Simulation summary

Y2Fe2Al (P4/mbm)
functional: DFT (r2SCAN)
permittivity at 633 nm (ε1): -0.07
permittivity at 633 nm (ε2): 21

Co3B (Pnma)
functional: DFT (r2SCAN)
permittivity at 633 nm (ε1): -5.5
permittivity at 633 nm (ε2): 26

Hf3Zr3IrSb2 (P-62m)
functional: DFT (r2SCAN)
permittivity at 633 nm (ε1): 1.7
permittivity at 633 nm (ε2): 22

La4NBrCl4 (C2/m)
functional: r²SCAN+rVV10
permittivity at 633 nm (ε1): -0.95
permittivity at 633 nm (ε2): 5.1

Sc6As2P3Te (C2/m)
functional: DFT (r2SCAN)
permittivity at 633 nm (ε1): 9.9
permittivity at 633 nm (ε2): 12

CoAgZn6 (P4/mmm)
functional: DFT (r2SCAN)
permittivity at 633 nm (ε1): -11
permittivity at 633 nm (ε2): 27

Zr6Ru5Ir (Immm)
functional: DFT (r2SCAN)
permittivity at 633 nm (ε1): 2.1
permittivity at 633 nm (ε2): 20

V4Fe3Ru (P4/mmm)
functional: DFT (r2SCAN)
permittivity at 633 nm (ε1): 5.7
permittivity at 633 nm (ε2): 21

BaCaHgBi2 (Cmc21)
functional: r²SCAN+rVV10
permittivity at 633 nm (ε1): 17
permittivity at 633 nm (ε2): 22

YNiSiC (P4/nmm)
functional: DFT (r2SCAN)
permittivity at 633 nm (ε1): 2.0
permittivity at 633 nm (ε2): 11

Ca2PtSn (P21/m)
functional: DFT (r2SCAN)
permittivity at 633 nm (ε1): -2.2
permittivity at 633 nm (ε2): 9.6

CaGaSi (P63/mmc)
functional: DFT (r2SCAN)
permittivity at 633 nm (ε1): 9.0
permittivity at 633 nm (ε2): 6.1

PtIrTe3 (R-3m)
functional: r²SCAN+rVV10
permittivity at 633 nm (ε1): -0.21
permittivity at 633 nm (ε2): 17

Ho5Ni2Bi (I4/mcm)
functional: DFT (r2SCAN)
permittivity at 633 nm (ε1): -1.4
permittivity at 633 nm (ε2): 18

Y2Zn2Al (Cmmm)
functional: DFT (r2SCAN)
permittivity at 633 nm (ε1): -2.4
permittivity at 633 nm (ε2): 13

InNbTe2 (P-6m2)
functional: r²SCAN+rVV10
permittivity at 633 nm (ε1): 7.3
permittivity at 633 nm (ε2): 14

HfZrO (P21/c)
functional: DFT (r2SCAN)
permittivity at 633 nm (ε1): 4.3
permittivity at 633 nm (ε2): 16

BaSrAuSi3 (Fmmm)
functional: DFT (r2SCAN)
permittivity at 633 nm (ε1): 10
permittivity at 633 nm (ε2): 14

HfCuAu4 (C2/m)
functional: DFT (r2SCAN)
permittivity at 633 nm (ε1): 3.6
permittivity at 633 nm (ε2): 12

Pd2ZnBi (P4/mmm)
functional: DFT (r2SCAN)
permittivity at 633 nm (ε1): -11
permittivity at 633 nm (ε2): 22

Ru2AlSi (P4/mmm)
functional: DFT (r2SCAN)
permittivity at 633 nm (ε1): 5.0
permittivity at 633 nm (ε2): 4.2

Sr2Ag5In4 (Fmmm)
functional: DFT (r2SCAN)
permittivity at 633 nm (ε1): -8.4
permittivity at 633 nm (ε2): 17

Ba2Pt4ZnIn3 (P-4m2)
functional: DFT (r2SCAN)
permittivity at 633 nm (ε1): -7.8
permittivity at 633 nm (ε2): 13

InCr4S8 (F-43m)
functional: DFT (r2SCAN)
permittivity at 633 nm (ε1): 9.0
permittivity at 633 nm (ε2): 4.2

Y3As2P (P-3m1)
functional: DFT (r2SCAN)
permittivity at 633 nm (ε1): 8.1
permittivity at 633 nm (ε2): 10

ordered Y3CSe1.5S0.5 (C2/m)
functional: DFT (r2SCAN)
permittivity at 633 nm (ε1): 6.5
permittivity at 633 nm (ε2): 4.4

Sc4Mg3Al (R-3m)
functional: DFT (r2SCAN)
permittivity at 633 nm (ε1): -3.9
permittivity at 633 nm (ε2): 19

YBi (P63/mmc)
functional: r²SCAN+rVV10
permittivity at 633 nm (ε1): 11
permittivity at 633 nm (ε2): 11

Co4RhPd (F-43m)
functional: DFT (r2SCAN)
permittivity at 633 nm (ε1): -2.0
permittivity at 633 nm (ε2): 25

Sc2Zn16Sn (R3m)
functional: DFT (r2SCAN)
permittivity at 633 nm (ε1): 4.2
permittivity at 633 nm (ε2): 34

Sc4CO2N (I4/mmm)
functional: DFT (r2SCAN)
permittivity at 633 nm (ε1): 4.1
permittivity at 633 nm (ε2): 4.5

CaSn2P2 (R-3m)
functional: r²SCAN+rVV10
permittivity at 633 nm (ε1): 16
permittivity at 633 nm (ε2): 12